Within r2SCAN, monoclinic barium scandium fluoride (Ba₇Sc₇F₃₄) (C2/m, #12) is found to have a me* of 47.00 m0.

orthorhombic lead mercury sulfide (PbHgS₂) (Pmc2₁, #26) was studied in HSE03, where its me* equals 0.50 m0.

monoclinic lithium chromium protactinium oxide (Li₄CrPaO₆) (C2, #5) was studied in r2SCAN+U, where its me* equals 35.00 m0.

Within r2SCAN, SrSc2O4 (Fd-3m) is found to have a me* of 0.95 m0.

Within r2SCAN+rVV10, SrSe3 (P-421m) is found to have a me* of 0.73 m0.

trigonal gadolinium lutetium oxide (GdLuO₃) (P3m1, #156) (1 + 1 superlattice) was studied in MVS, where its me* equals 1.67 m0.

Within PBEsol, monoclinic CdTlGaSe₂Te₂ (C2, #5) (remark: doubtful) is found to have a me* of 0.07 m0.

triclinic NaPO₃ (P1̄, #2) was studied in r2SCAN, where its me* equals 0.54 m0.

BaTa2Se6 (P-31m) was studied in r2SCAN+rVV10, where its me* equals 1.70 m0.

Within r2SCAN+U, triclinic MgCoGe₂O₆ (P1̄, #2) is found to have a me* of 0.37 m0.

trigonal Cr₃TeI₆Cl (P3m1, #156) was studied in r2SCAN+U+rVV10, where its me* equals 1.60 m0.

Within r2SCAN, orthorhombic Cs₃(BF₄)F₂ (Cmc2₁, #36) is found to have a me* of 0.57 m0.